DFT results

DFT (r2SCAN) gives Ba<sub>2</sub>PbHfO<sub>6</sub> (P4/mmm) a volume of the conventional unit cell of 150.7 Å³ and a number of formula units Z of 1. DFT (LDA) predicts that cadmium(II) selenide (P-6m2) has a volume of the conventional unit cell of 44.17 Å³ and a number of atoms in the cell of 2. r2SCAN+rVV10 predicts that LaMgPd (P-62m) has a volume of the conventional unit cell of 213.3 Å³ and a number of formula units Z of 3. vdW-DF-C09 predicts that K2Ge2Se5 (P21/c) has a volume of the conventional unit cell of 2226 Å³ and a number of formula units Z of 8.